Computed values

According to revTPSS, ZrSnSe2Te2 (P2/m, no. 10) has an average DOS within approximately ±0.2 eV of the Fermi level of 0.340 states/eV per atom.

At the r2SCAN+rVV10 level, In3Te2Se2 (C2/m, no. 12) shows an Im ε_inter at ħω = 3 eV of 17 and an Im ε_inter at ħω = 5 eV of 10.

At the r2SCAN+U level, Ag3MnF8 (R-3, no. 148) shows an elastic tensor component C11 of 110 GPa, an elastic tensor component C12 of 76.8 GPa, an elastic tensor component C13 of 38.9 GPa, an elastic tensor component C33 of 84.3 GPa, an elastic tensor component C44 of 6.6 GPa and an elastic tensor component C14 of 3.1 GPa.

According to r2SCAN+rVV10, a Pca21 HfO2(110)/Ia-3 Lu2O3(110) junction has a work of separation (WoS) of 3.43 J m-2, a shortest nearest-neighbour distance across the interface of 2.06 Å and an interface dipole of 1.03 eV.

According to r2SCAN+rVV10 with HSE06 band edges, Pnma BaCu2Se2(001) on F-43m InAs(110) has a band offset VBM(BaCu2Se2) − VBM(InAs) of 0.01 eV and a band offset CBM(BaCu2Se2) − CBM(InAs) of 1.41 eV.

At the r²SCAN level, a neutral O vacancy in Ba4BiInO8 (Cmmm) (site 8o at 0.25 0 0.24, O-rich) shows a defect formation energy without geometry optimisation of 3.63 eV and a net magnetic moment change Δμ of 0.0 μ_B.

At the r²SCAN level, TaMn4Al4Si6 (I4/mmm, no. 139) shows a ΔHf of -0.3 eV atom⁻¹.

At the HSE level, KNa2HfCl8 (P2/m) shows a size of the largest magnetic moment inside any chlorine atomic sphere of 0.33 μ_B.

According to Boltzmann equation in PET-OMat, on a structure that the potential relaxed and DFT didn't, Ni2SeClO3F (P212121, no. 19) (temperature: 300) has an average phonon thermal conductivity at 300 K from Boltzmann transport with an ML potential of 1.65 W/m·K, a phonon thermal conductivity in the direction of highest conductivity at 300 K from Boltzmann transport calculations with an ML potential of 2.00 W/m·K, a lowest directional lattice thermal conductivity at 300 K from the Boltzmann transport equation with a machine-learning interatomic potential of 1.24 W/m·K, a highest-to-lowest directional ratio of lattice thermal conductivity κl at 300 K obtained by solving the BTE with a machine learning potential (MLP) of 1.61, a κL,avg (300 K, isotopically pure, BTE, MLIP) of 1.65 W/m·K and a mode-averaged relative phonon linewidth ⟨Γ/ω⟩ (MLFF + BTE, 300 K) of 3.44 %.

According to HSE, Tl3TbY2Te6 (C2/m, no. 12) (remark: 4f levels left out) has a theoretical smallest direct gap of 1.66 eV, a bandgap calculated with spin–orbit coupling (SOC) of 0.87 eV and a theoretical SOC-corrected minimum direct gap of 1.43 eV.

According to r2SCAN+rVV10, KSnCl3 (R3c, no. 161) has an E above hull of 26 meV/atom, an E_coh of 3.31 eV atom⁻¹, a density ρ of 2.87 g/cc and a DFT+SOC formation energy of -1.638 eV atom⁻¹.

According to a dielectric-dependent hybrid+SOC, the interface of CaHf0.25Sn0.75O3 with PbSnO3, strained to NdScO3 (001) (remark: this method failed a lab check: barrier for electrons) has a band offset CBM(PbSnO3) − CBM(CaHf0.25Sn0.75O3) of -1.145 eV.

According to revTPSS, Al3As2Sb (Imm2, no. 44) (remark: doubtful) has a hole conductivity effective mass (directional harmonic mean) of 0.244 m₀.

At the revTPSS level, a free-standing 2D crystal of CoI3 (C2/m, no. 12) (2-layer stack) shows a surface electron affinity of 4.6 eV.

According to vdW-DF3-opt2, rhombohedral Sb (R-3m, no. 166) (+1% (11-20) biaxial strain) (remark: doubtful: the k-mesh, or the interpolation on it, may be too coarse) has an average DOS within approximately ±0.2 eV of the Fermi level of 0.064 states/eV per atom.

According to r²SCAN, GdCuAs2 (P4/nmm) has a largest local spin moment inside an integration sphere of 7.04 μ_B.

At the HSE level, Cs2CdSnBr6 (Fm-3m, no. 225) shows a theoretical VBM–CBM gap of 1.8 eV.

At the r²SCAN level, CsGaPH (P3m1) shows a static dielectric constant of 10.

According to r²SCAN, Y4Zr3O12 (P1, no. 1) has a peak center of the strongest Raman line of 452 cm⁻¹, an area % of the strongest Raman peak of 7, an absolute Raman efficiency of the dominant peak of 29 ×10⁻⁹ per cm per sr, a total Raman scattering efficiency S of 440 ×10⁻⁹ per cm per sr and a ⟨ε∞⟩ of 4.26.

At the r²SCAN level, ScTaSn (P4/nmm, no. 129) shows a CIE 1976 lightness of 77, a CIELAB a* of 3, a b* (CIELAB color) of 0.00 and a metric chroma C*ab of 3.

According to r²SCAN, BiIrS2 (R-3m, no. 166) has a N(EF) including spin-orbit coupling of 0.20 per eV per atom.

At the DD-RSH-CAM level, a Pt dopant on a Ga site in beta-Ga2O3 (C2/m, no. 12) (atomic position 4i: 0.34, 0, 0.19) (remark: further charges may be stable) shows a photoluminescence linewidth at 300 K for recombination of a valence-band hole with the defect in charge state 0 of 0.82 eV.

At the r²SCAN level, AgScF5 (Immm, no. 71) shows a density ρ of 3.85 g/cc.

According to HSE, HgZn3Se3Te (P3m1, no. 156) has a mean atomic volume of 26 A^3/atom.